DFT results

compound	space group	system	functional	result
Mg4PdSn	I422	-	HSE06	lowest zone-center optical phonon frequency (negative if imaginary) 77.05 cm⁻¹
AlSbO$_{4}$	#13	lattice fixed to that of AlVO$_{4}$	r2SCAN	lowest zone-center optical phonon frequency (negative if imaginary) 190.1 cm⁻¹; orientationally averaged electronic relative permittivity ε$_{r}$,∞ 3.583; directionally averaged long-wavelength refractive index 1.893
ordered SnS$_{0.5}$Te$_{0.5}$	#166	pressure: 2 GPa	LDA	lowest zone-center optical phonon frequency (negative if imaginary) 17.89 cm⁻¹
Nb$_{3}$RuN$_{4}$	#164	-	PET-MAD-S 1.6 (machine-learned potential)	lowest zone-center optical phonon frequency (negative if imaginary) 127.7 cm⁻¹
Rb$_{2}$SBr$_{4}$	#139	-	HSE06	lowest zone-center optical phonon frequency (negative if imaginary) 29.95 cm⁻¹
LiRhF$_{4}$	#65	+2.4% [010] uniaxial strain	PET-MAD-S 1.6 (machine-learned potential)	lowest zone-center optical phonon frequency (negative if imaginary) 35.50 cm⁻¹
Sn5GeSi3C3	Cm	+2% biaxial strain in the (010) plane	r2SCAN	lowest zone-center optical phonon frequency (negative if imaginary) 75.44 cm⁻¹
TiNi2Ga	P4/mmm	-	PBEsol	lowest zone-center optical phonon frequency (negative if imaginary) 146.8 cm⁻¹; ab-plane electron-phonon resistivity at 300 K 79.81 μΩ-cm; 300 K lattice-scattering resistivity along c 76.32 μΩ-cm; electron-phonon coupling constant λ 1.115; electronic MFP λ$_{e}$ (T = 300 K) 2.385 nm
KRbNa$_{2}$ZrTe$_{4}$	#3	-	SevenNet-l3i5 (machine-learned potential)	lowest zone-center optical phonon frequency (negative if imaginary) 21.01 cm⁻¹
Cu$_{3}$In	#221	lattice fixed to that of Ag$_{3}$In	PBEsol	lowest zone-center optical phonon frequency (negative if imaginary) -46.67 cm⁻¹
Ta$_{3}$Ru$_{4}$Cu	#47	-	MACE-MPA-0 (machine-learned potential)	lowest zone-center optical phonon frequency (negative if imaginary) 82.89 cm⁻¹
Cd$_{4}$BeS$_{4}$Se	#160	-	HSE06	lowest zone-center optical phonon frequency (negative if imaginary) 28.18 cm⁻¹